DFT results

At the r2SCAN with HSE06 band edges level, Co on Ga's site in BaGa2Ge2O8 (P21/c) (site 4e at 0.43 0.08 0.73) (remark: further charges may be stable) shows a number of singly occupied orbitals in the +1 charge state of 5, a number of singly occupied orbitals in the 0 charge state of 4 and a number of singly occupied orbitals in the -1 charge state of 3.